First-principles data

r2SCAN+U run on Mg2MoO6U [R3] finished: formation energy relative to the convex hull = 43 meV atom⁻¹, density ρ = 6.62 g/cm3
r2SCAN+rVV10 run on C14H12CdN4OS2 [C2/c] finished: formation energy relative to the convex hull = 228 meV atom⁻¹, cohesive energy E_c = 4.94 eV atom⁻¹, density ρ = 1.91 g/cm3
r2SCAN+rVV10 run on C16H15NOS [P1] finished: formation energy relative to the convex hull = 196 meV atom⁻¹, cohesive energy E_c = 5.02 eV atom⁻¹, density ρ = 1.45 g/cm3
r2SCAN+rVV10 run on Rb3AcPu2S6 [C2/m] finished: formation energy relative to the convex hull = 8 meV atom⁻¹, cohesive energy E_c = 4.70 eV atom⁻¹, density ρ = 5.41 g/cm3, E_form (SOC) = -2.007 eV atom⁻¹
r2SCAN+rVV10 run on Cs3Cd2GeCl9 [P-3m1] finished: formation energy relative to the convex hull = 8 meV atom⁻¹, cohesive energy E_c = 3.16 eV atom⁻¹, density ρ = 3.93 g/cm3
r2SCAN+rVV10 run on InNaPbTe3 [P2_1/m] finished: formation energy relative to the convex hull = 76 meV atom⁻¹, cohesive energy E_c = 2.97 eV atom⁻¹, density ρ = 5.39 g/cm3, E_form (SOC) = -0.543 eV atom⁻¹
r2SCAN+rVV10 run on Na2Ca3Cl8 [C2/m] finished: formation energy relative to the convex hull = 34 meV atom⁻¹, cohesive energy E_c = 4.06 eV atom⁻¹, density ρ = 2.10 g/cm3
r2SCAN+U run on CuMg2WO6 [P1] finished: formation energy relative to the convex hull = 87 meV atom⁻¹, density ρ = 5.94 g/cm3
r²SCAN run on AgPuS4Sc [Imma] finished: formation energy relative to the convex hull = 0.0 meV atom⁻¹, cohesive energy E_c = 4.74 eV atom⁻¹, density ρ = 5.29 g/cm3, E_form (SOC) = -1.616 eV atom⁻¹